compound, space group, method, remark, result
Nb1 S1, "F-43m, No. 216", r2SCAN meta-GGA, -, conventional cell volume (8 atoms) 164.5 Å³; volume per atom 20.57 Å³
Mn1 O3 Sc1, "P63cm, No. 185", r2SCAN+U, -, conventional cell volume (Z = 6) 330.0 Å³
ordered Si0.5Ge0.5, "C2/c, No. 15", PET-OMat-S (machine-learned potential), -, conventional cell volume 351.1 Å³; number of atoms in the cell 16
Al2 Nb1 Ti1, "P4/mmm, No. 123", HISS, -, conventional cell volume 195.1 Å³; number of formula units Z 3
PbCdSe2, Cm, PET-OMAD-S (machine-learned potential), -, conventional cell volume (Z = 6) 604.7 Å³; volume per atom 25.20 Å³
Fe1 Ta6 V1, "I4/mmm, No. 139", PET-OMat-S (machine-learned potential), -, conventional cell volume (16 atoms) 266.8 Å³
Co1 Cu1 Ni1 W1, "F-43m, No. 216", r2SCAN meta-GGA, doubtful, conventional cell volume 194.5 Å³; number of formula units Z 4; volume per atom 12.16 Å³
Ga1 In1 N4 Sc2, "Imm2, No. 44", PET-OMat-S (machine-learned potential), -, conventional cell volume 456.9 Å³; number of atoms in the cell 32; volume per atom 14.28 Å³
Al1 Ba4 Zn4, "P42/n, No. 86", r2SCAN meta-GGA, -, conventional cell volume 601.4 Å³; number of atoms in the cell 18
Co1 Fe1 Ta4, "I422, No. 97", SevenNet-0 (machine-learned potential), -, conventional cell volume 187.0 Å³; number of atoms in the cell 12
As1 K1 Li2, "R3m, No. 160", PET-OMat-S (machine-learned potential), -, "conventional cell volume (hexagonal axes, 12 atoms) 310.5 Å³"
As2FeAlO6, R3m, DFT (PBEsol), -, conventional cell volume (hexagonal axes) 362.7 Å³; number of formula units Z 3; volume per atom 12.09 Å³
Au4 Zn1, "I4/mmm, No. 139", DFT (PBEsol), -, conventional cell volume 163.0 Å³; number of formula units Z 2
Ag2 Sb1 Zn1, "P-3m1, No. 164", r2SCAN+rVV10, -, conventional cell volume (8 atoms) 160.6 Å³; volume per atom 20.08 Å³
Ge1 Pd1 Pt1 Si1, "Pmn21, No. 31", PET-OMAD-S (machine-learned potential), -, conventional cell volume (8 atoms) 122.6 Å³; volume per atom 15.32 Å³
CaMoF5, P21/c, r2SCAN+U, -, conventional cell volume (Z = 4) 431.5 Å³
MgCoAgIn, P-42m, MACE-MPA-0 (machine-learned potential), -, conventional cell volume 270.3 Å³; number of formula units Z 4; volume per atom 16.90 Å³
Te1 Zn1, "P63mc, No. 186", DFT (PBE), -, conventional cell volume 472.8 Å³; number of formula units Z 8
Hf1 N3 Sc1 Zr1, "P3m1, No. 156", r2SCAN meta-GGA, -, conventional cell volume (Z = 1) 70.02 Å³; volume per atom 11.67 Å³
Bi2 O5 Ru1, "R-3m, No. 166", r2SCAN+rVV10, -, conventional cell volume (hexagonal axes) 306.7 Å³; number of atoms in the cell 24; volume per atom 12.78 Å³
Au1 Pt1 Si4 Sr2 Zn2, "C222, No. 21", DFT (PBEsol), -, conventional cell volume 366.7 Å³; number of formula units Z 2; volume per atom 18.34 Å³
Hg1 S2 Te3 Zn4, "R3m, No. 160", PET-OMAD-S (machine-learned potential), -, conventional cell volume (hexagonal axes) 764.5 Å³; number of formula units Z 3; volume per atom 25.48 Å³
Ga1 O3 Sc1, "C2/m, No. 12", r2SCAN meta-GGA, -, conventional cell volume (Z = 4) 221.5 Å³; volume per atom 11.07 Å³
wurtzite InSb, "P63mc, No. 186", PET-OMAD-S (machine-learned potential), -, conventional cell volume (Z = 2) 138.4 Å³